Within r2SCAN+rVV10, SnSr4At4 (No. 12) is found to have a mean Bader charge (Sr) of 1.42 e, a mean Bader charge (Sn) of -2.39 e and a mean Bader charge (At) of -0.82 e.
Within r2SCAN+rVV10, C12H8Cl3NO2S (No. 2) is found to have a mean Bader charge (C) of 0.04 e, a mean Bader charge (H) of 0.15 e, a mean Bader charge (O) of -1.38 e, a mean Bader charge (N) of -1.47 e, a mean Bader charge (S) of 3.22 e and a mean Bader charge (Cl) of -0.22 e.
Within r2SCAN+rVV10, C12H18N4 (No. 14) is found to have a mean Bader charge (C) of 0.21 e, a mean Bader charge (H) of 0.05 e and a mean Bader charge (N) of -0.83 e.
PdTe4 (No. 53) was studied in r2SCAN+rVV10, where its mean Bader charge (Pd) equals -0.17 e and its mean Bader charge (Te) equals 0.04 e.
Ga2NiMgBa (No. 123) was studied in r2SCAN meta-GGA, where its mean Bader charge (Ba) equals 0.90 e, its mean Bader charge (Mg) equals 1.29 e, its mean Bader charge (Ni) equals -1.46 e and its mean Bader charge (Ga) equals -0.36 e.
ordered Ca4Sb0.5As2.5 (No. 82) was studied in r2SCAN+rVV10, where its mean Bader charge (Ca) equals 1.39 e, its mean Bader charge (Sb) equals -1.68 e and its mean Bader charge (As) equals -1.89 e.
Within r2SCAN meta-GGA, Ir2RbF11 (No. 72) is found to have a mean Bader charge (Rb) of 0.96 e, a mean Bader charge (Ir) of 2.52 e and a mean Bader charge (F) of -0.55 e.
FeTi6As2 (No. 189) was studied in r2SCAN meta-GGA, where its mean Bader charge (Ti) equals 1.03 e, its mean Bader charge (Fe) equals -2.37 e and its mean Bader charge (As) equals -1.91 e.
Within r2SCAN meta-GGA, DyCd3 (Cmcm) is found to have a mean Bader charge (Dy) of 1.43 e and a mean Bader charge (Cd) of -0.48 e.
Within r2SCAN meta-GGA, Pd6AgAl (P4/mmm) is found to have a mean Bader charge (Pd) of -0.33 e, a mean Bader charge (Ag) of 0.15 e and a mean Bader charge (Al) of 1.84 e.
YRh8P2 (C2/m) was studied in r2SCAN meta-GGA, where its mean Bader charge (Y) equals 1.85 e, its mean Bader charge (Rh) equals -0.22 e and its mean Bader charge (P) equals -0.04 e.
Pd5ULi2 (No. 139) was studied in r2SCAN meta-GGA, where its mean Bader charge (Li) equals 0.84 e, its mean Bader charge (U) equals 1.57 e and its mean Bader charge (Pd) equals -0.65 e.
Within r2SCAN+rVV10, C20H14I2N4O2 (P-1) is found to have a mean Bader charge (C) of 0.24 e, a mean Bader charge (O) of -1.25 e, a mean Bader charge (N) of -1.31 e and a mean Bader charge (I) of 0.50 e.
Np3Si2 (No. 127) was studied in r2SCAN meta-GGA, where its mean Bader charge (Np) equals 0.89 e and its mean Bader charge (Si) equals -1.33 e.
VSb (No. 51) was studied in r2SCAN+rVV10, where its mean Bader charge (V) equals 0.54 e and its mean Bader charge (Sb) equals -0.54 e.
C3H2AgN3O2 (No. 14) was studied in r2SCAN+rVV10, where its mean Bader charge (Ag) equals 0.73 e, its mean Bader charge (C) equals 1.05 e, its mean Bader charge (O) equals -0.93 e, its mean Bader charge (N) equals -1.00 e and its mean Bader charge (H) equals 0.50 e.
C13H10F2N2O3 (No. 2) was studied in r2SCAN+rVV10, where its mean Bader charge (C) equals 0.42 e, its mean Bader charge (H) equals 0.24 e, its mean Bader charge (O) equals -1.25 e, its mean Bader charge (N) equals -1.35 e and its mean Bader charge (F) equals -0.69 e.
Within r2SCAN+rVV10, SnRaF4 (No. 129) is found to have a mean Bader charge (Ra) of 1.77 e, a mean Bader charge (Sn) of 1.56 e and a mean Bader charge (F) of -0.83 e.
Sn2Ag3Sr2 (No. 12) was studied in r2SCAN meta-GGA, where its mean Bader charge (Sr) equals 1.36 e, its mean Bader charge (Ag) equals -0.50 e and its mean Bader charge (Sn) equals -0.62 e.
Al5Ni2 (No. 194) was studied in r2SCAN meta-GGA, where its mean Bader charge (Ni) equals -3.69 e and its mean Bader charge (Al) equals 1.48 e.
Within r2SCAN meta-GGA, PtCa5Ge2 (No. 140) is found to have a mean Bader charge (Ca) of 1.29 e, a mean Bader charge (Pt) of -2.64 e and a mean Bader charge (Ge) of -1.89 e.
ZnKSb (No. 194) was studied in r2SCAN+rVV10, where its mean Bader charge (K) equals 0.77 e, its mean Bader charge (Zn) equals 0.17 e and its mean Bader charge (Sb) equals -0.95 e.
Within r2SCAN meta-GGA, Au2Co2Zr7 (No. 44) is found to have a mean Bader charge (Zr) of 1.15 e, a mean Bader charge (Co) of -2.15 e and a mean Bader charge (Au) of -1.88 e.
Within r2SCAN meta-GGA, Y5Sn3C (P63/mcm) is found to have a mean Bader charge (Y) of 1.61 e, a mean Bader charge (Sn) of -1.95 e and a mean Bader charge (C) of -2.20 e.
Within r2SCAN meta-GGA, ZnAuPtPd (No. 99) is found to have a mean Bader charge (Pd) of -0.18 e, a mean Bader charge (Pt) of -0.38 e, a mean Bader charge (Au) of -0.05 e and a mean Bader charge (Zn) of 0.61 e.
Within r2SCAN meta-GGA, Zn5Au7Ca (No. 44) is found to have a mean Bader charge (Ca) of 1.47 e, a mean Bader charge (Au) of -0.54 e and a mean Bader charge (Zn) of 0.47 e.
Bi2Sr6PSe (No. 14) was studied in r2SCAN+rVV10, where its mean Bader charge (Sr) equals 1.36 e, its mean Bader charge (Bi) equals -2.17 e, its mean Bader charge (P) equals -2.17 e and its mean Bader charge (Se) equals -1.66 e.
Within r2SCAN meta-GGA, GaAg4Mg3 (No. 139) is found to have a mean Bader charge (Mg) of 1.57 e, a mean Bader charge (Ag) of -1.17 e and a mean Bader charge (Ga) of -0.04 e.
ZnAuAc (No. 194) was studied in r2SCAN meta-GGA, where its mean Bader charge (Ac) equals 1.68 e, its mean Bader charge (Au) equals -1.46 e and its mean Bader charge (Zn) equals -0.22 e.
Within r2SCAN meta-GGA, PtIrLaP2 (No. 129) is found to have a mean Bader charge (La) of 1.64 e, a mean Bader charge (Ir) of -0.62 e, a mean Bader charge (Pt) of -0.52 e and a mean Bader charge (P) of -0.25 e.
Within r2SCAN meta-GGA, Ru4Hf3Y (No. 166) is found to have a mean Bader charge (Y) of 1.54 e, a mean Bader charge (Hf) of 1.55 e and a mean Bader charge (Ru) of -1.55 e.
Nd2LiSi2 (No. 127) was studied in r2SCAN meta-GGA, where its mean Bader charge (Li) equals 0.85 e, its mean Bader charge (Nd) equals 1.23 e and its mean Bader charge (Si) equals -1.65 e.